1. MgSn₂As₂ (space group R3̄m): Ziman's formula (on r2SCAN's electron-phonon coupling, with PBEsol's spin-orbit correction) relative increase in electron-phonon resistivity with temperature at room temperature in r²SCAN (spin-orbit correction included, if any) 0.350 % per K